First-principles data

La6P3S2Te [C2/m] was studied in r²SCAN+rVV10, where its unscreened plasma energy of free electrons equals 3.65 eV, its least unscreened plasma energy over polarisations equals 3.39 eV, its lowest plasmon equals 1.52 eV, its width of clear window above plasmon equals 0.53 eV, its sunlight absorbed by an opaque piece equals 59 % and its daylight through a 10 nm film equals 71 %. Hf2ZrPdCu2Al3 [Amm2] was studied in r²SCAN, where its unscreened plasma energy of free electrons equals 2.77 eV, its least unscreened plasma energy over polarisations equals 1.94 eV, its lowest plasmon equals 16.00 eV, its sunlight absorbed by an opaque piece equals 45 %, its daylight through a 10 nm film equals 23 % and its width of hyperbolic range equals 0.00 eV. AlCaHfIr2 [I-4m2] was studied in r²SCAN, where its unscreened plasma energy of free electrons equals 3.73 eV, its least unscreened plasma energy over polarisations equals 3.53 eV, its lowest plasmon equals 15.35 eV, its sunlight absorbed by an opaque piece equals 48 %, its daylight through a 10 nm film equals 30 % and its width of hyperbolic range equals 0.00 eV. Within r²SCAN, Ni4Y2Zn5 [Fmmm] is found to have a unscreened plasma energy of free electrons of 3.42 eV, a least unscreened plasma energy over polarisations of 2.71 eV, a lowest plasmon of 12.64 eV, a plasmonic quality −ε1/ε2 at 633 nm of 0.23, a sunlight absorbed by an opaque piece of 39 % and a daylight through a 10 nm film of 30 %. PrRu4Sb12 [Im-3] was studied in r²SCAN, where its unscreened plasma energy of free electrons equals 1.76 eV, its lowest plasmon equals 16.22 eV, its sunlight absorbed by an opaque piece equals 50 %, its daylight through a 10 nm film equals 19 % and its mean interband ε2 from 800 to 2500 nm equals 12. Within r²SCAN, MgAgIn2 [R-3m] is found to have a unscreened plasma energy of free electrons of 7.27 eV, a least unscreened plasma energy over polarisations of 5.78 eV, a lowest plasmon of 10.48 eV, a plasmonic quality −ε1/ε2 at 633 nm of 1.2, a sunlight absorbed by an opaque piece of 18 % and a daylight through a 10 nm film of 17 %. Ir4PdTa5 [P4/mmm] was studied in r²SCAN, where its unscreened plasma energy of free electrons equals 6.44 eV, its least unscreened plasma energy over polarisations equals 5.09 eV, its lowest plasmon equals 14.72 eV, its sunlight absorbed by an opaque piece equals 38 %, its daylight through a 10 nm film equals 21 % and its width of hyperbolic range equals 0.00 eV. Ca3Co4Si4 [I-43m] was studied in r²SCAN, where its unscreened plasma energy of free electrons equals 2.23 eV, its lowest plasmon equals 15.79 eV, its sunlight absorbed by an opaque piece equals 51 %, its daylight through a 10 nm film equals 33 % and its mean interband ε2 from 800 to 2500 nm equals 23. HoSn6V6 [P6/mmm] was studied in r²SCAN, where its unscreened plasma energy of free electrons equals 2.04 eV, its least unscreened plasma energy over polarisations equals 1.78 eV, its lowest plasmon equals 16.84 eV, its sunlight absorbed by an opaque piece equals 47 %, its daylight through a 10 nm film equals 30 % and its width of hyperbolic range equals 0.00 eV. La2PtSn2 [C2/m] was studied in r²SCAN, where its unscreened plasma energy of free electrons equals 2.19 eV, its least unscreened plasma energy over polarisations equals 1.73 eV, its lowest plasmon equals 12.57 eV, its sunlight absorbed by an opaque piece equals 51 %, its daylight through a 10 nm film equals 26 % and its width of hyperbolic range equals 0.00 eV. BaMgCu2Si2 [P-3m1] was studied in r²SCAN, where its unscreened plasma energy of free electrons equals 4.58 eV, its least unscreened plasma energy over polarisations equals 3.71 eV, its lowest plasmon equals 12.38 eV, its sunlight absorbed by an opaque piece equals 50 %, its daylight through a 10 nm film equals 39 % and its width of hyperbolic range equals 0.00 eV. CaBi2NbO8 [Cmmm] was studied in r²SCAN, where its unscreened plasma energy of free electrons equals 2.51 eV, its least unscreened plasma energy over polarisations equals 1.17 eV, its lowest plasmon equals 1.35 eV, its interband onset equals 0.67 eV, its width of clear window above plasmon equals 0.72 eV and its sunlight absorbed by an opaque piece equals 77 %. Within r²SCAN, Ir2MgY2 [Immm] is found to have a unscreened plasma energy of free electrons of 3.70 eV, a least unscreened plasma energy over polarisations of 3.10 eV, a lowest plasmon of 12.21 eV, a sunlight absorbed by an opaque piece of 47 %, a daylight through a 10 nm film of 32 % and a width of hyperbolic range of 0.00 eV. Within r²SCAN, Au5InLa [I-4m2] is found to have a unscreened plasma energy of free electrons of 4.62 eV, a least unscreened plasma energy over polarisations of 4.47 eV, a lowest plasmon of 10.89 eV, a plasmonic quality −ε1/ε2 at 633 nm of 0.22, a sunlight absorbed by an opaque piece of 38 % and a daylight through a 10 nm film of 24 %. Within r²SCAN+rVV10, BaIr [P63/mmc] is found to have a unscreened plasma energy of free electrons of 2.80 eV, a least unscreened plasma energy over polarisations of 1.44 eV, a lowest plasmon of 8.10 eV, a sunlight absorbed by an opaque piece of 58 %, a daylight through a 10 nm film of 40 % and a width of hyperbolic range of 0.08 eV. InIr2SnSr [P4/nmm] was studied in r²SCAN, where its unscreened plasma energy of free electrons equals 3.71 eV, its least unscreened plasma energy over polarisations equals 3.48 eV, its lowest plasmon equals 12.88 eV, its plasmonic quality −ε1/ε2 at 633 nm equals 0.25, its sunlight absorbed by an opaque piece equals 41 % and its daylight through a 10 nm film equals 28 %. IrSiV2 [Immm] was studied in r²SCAN, where its unscreened plasma energy of free electrons equals 4.80 eV, its least unscreened plasma energy over polarisations equals 3.04 eV, its lowest plasmon equals 21.32 eV, its sunlight absorbed by an opaque piece equals 42 %, its daylight through a 10 nm film equals 18 % and its width of hyperbolic range equals 0.00 eV. CuIn2LaPd4 [R-3m] was studied in r²SCAN, where its unscreened plasma energy of free electrons equals 4.89 eV, its least unscreened plasma energy over polarisations equals 3.83 eV, its lowest plasmon equals 10.95 eV, its plasmonic quality −ε1/ε2 at 633 nm equals 0.68, its sunlight absorbed by an opaque piece equals 32 % and its daylight through a 10 nm film equals 38 %. Within r²SCAN, Ca2NTl [Cmcm] is found to have a unscreened plasma energy of free electrons of 3.11 eV, a least unscreened plasma energy over polarisations of 0.51 eV, a lowest plasmon of 5.58 eV, a sunlight absorbed by an opaque piece of 50 %, a daylight through a 10 nm film of 49 % and a width of hyperbolic range of 1.27 eV. Au3Ba2Pt [Pmm2] was studied in r²SCAN, where its unscreened plasma energy of free electrons equals 3.58 eV, its least unscreened plasma energy over polarisations equals 2.77 eV, its lowest plasmon equals 7.49 eV, its sunlight absorbed by an opaque piece equals 58 %, its daylight through a 10 nm film equals 40 % and its width of hyperbolic range equals 0.00 eV. Ag3Sc [Pm-3n] was studied in r²SCAN, where its unscreened plasma energy of free electrons equals 2.59 eV, its lowest plasmon equals 10.11 eV, its interband onset equals 0.52 eV, its plasmonic quality −ε1/ε2 at 633 nm equals 0.40, its sunlight absorbed by an opaque piece equals 42 % and its daylight through a 10 nm film equals 25 %. Within r²SCAN, Y8RhGa2 [C2/m] is found to have a unscreened plasma energy of free electrons of 1.79 eV, a least unscreened plasma energy over polarisations of 1.65 eV, a lowest plasmon of 12.51 eV, a plasmonic quality −ε1/ε2 at 633 nm of 0.09, a sunlight absorbed by an opaque piece of 45 % and a daylight through a 10 nm film of 29 %. Within r²SCAN, Cu2Ni2Ti [Immm] is found to have a unscreened plasma energy of free electrons of 4.28 eV, a least unscreened plasma energy over polarisations of 3.70 eV, a lowest plasmon of 13.40 eV, a sunlight absorbed by an opaque piece of 41 %, a daylight through a 10 nm film of 18 % and a width of hyperbolic range of 0.00 eV. Within r²SCAN, Al8La3Pd3 [Immm] is found to have a unscreened plasma energy of free electrons of 2.53 eV, a least unscreened plasma energy over polarisations of 2.18 eV, a lowest plasmon of 13.44 eV, a plasmonic quality −ε1/ε2 at 633 nm of 0.08, a sunlight absorbed by an opaque piece of 41 % and a daylight through a 10 nm film of 19 %.